Calculated properties

Within r2SCAN, HgCo₃C (Pm-3m) (remark: doubtful) is found to have a unit-cell volume (5 atoms) of 58.67 Å³. NiCs₃Ge₄ (Pmmn) was studied in r²SCAN+rVV10, where its cell volume (Z = 2) equals 541.1 Å³. Within MACE-MPA-0 (machine-learned potential), inverse trirutile V₂WO₆ is found to have a unit cell volume of 203.6 Å³ and a number of formula units Z of 2. Within r2SCAN, Li₃Ge (R3m) is found to have a unit cell volume (hexagonal axes, Z = 12) of 722.4 Å³.